First-principles data

## Pt2CuZn5 (space group I4/mmm, tetragonal)
DFT-r2SCAN results
remark: elastically unstable
crystal density: 11.8 g/cm³

## La6Si2N (space group P21/c)
DFT-r2SCAN results
crystal density: 5.67 g/cm³